Simulation summary

crystal; space group; system; method; remark; result
Y5HfP6; C2/m; -; DFT (r2SCAN); -; "modulus of rigidity (G) 71.0 GPa; elastic modulus 172 GPa; transverse contraction ratio 0.21; mass density 5.12 g/cm³; bulk modulus under hydrostatic loading 99.4 GPa; elastic anisotropy index Aᵁ 0.41"
baddeleyite-type hafnium(IV) oxide; -; Ti atom occupying a Hf lattice site next to a Sc atom occupying a Hf lattice site; hybrid DFT (HSE06); the host may rearrange around Sc_Hf(+1); Eb (Sc(Hf)⁺¹ + Ti(Hf)⁺¹ ⇌ (Sc(Hf)-Ti(Hf))⁺², isolated defects minus complex) 0.03 eV
Rh4Ca2GeSb3; P-4m2, tetragonal; -; DFT (r2SCAN); -; "L* (CIELAB colour) 76; color coordinate a* 3; colour coordinate b* 10; colour coordinate C* (CIELAB) 11"
Ti4TaN4; I4/m; -; DFT (r2SCAN); -; formation energy -1.70 eV/atom
SnMgNd2O6; P21/c, monoclinic; -; DFT (r2SCAN); -; "avg. on-site spring constant k of Nd 214 N/m; avg. on-site spring constant k of Mg 169 N/m; avg. on-site spring constant k of Sn 462 N/m; avg. on-site spring constant k of O 181 N/m"
C8H8CuN4NaO2Se4; P21/c, monoclinic; -; r²SCAN + SOC; -; "valence-band spin splitting 0.00 meV; valence-band spin-splitting coefficient α 0.00 eV Å; energy separation of the spin-split conduction bands 0.00 meV; spin-splitting strength α in the conduction band 0.00 eV Å"
Sr3GeO5; P-43m, cubic; -; DFT (r2SCAN); -; "largest component of the Pockels tensor 4.01 pm/V; largest EO figure of merit n³r 23.1 pm/V; largest n³r divided by the dielectric constant along the field 2.20 pm/V; real part of the refractive index 1.792"
TaMg5O6; C2/m, monoclinic; -; DFT-LDA; doubtful: a missing or small moment may come from starting with too little spin, or none; atomic volume 9.6 Å^3/atom
Al5NbZr6; P2/m, monoclinic; -; DFT (r2SCAN); -; g(EF) 0.69 per eV per atom
La2BaF8; C2/m, monoclinic; -; hybrid DFT (HSE06); -; calculated bandgap energy 9.10 eV
Ba2CoB2O6; C2/m, monoclinic; calculated at 300 K; r²SCAN+U; -; "frequency at which the normalised accumulated lattice thermal conductivity reaches 50% 60 cm-1; frequency at which the normalised accumulated lattice thermal conductivity reaches 90% 221 cm-1"
HgCuSBr; Pbam, orthorhombic; -; DFT (r2SCAN); -; calculated bandgap energy 0.63 eV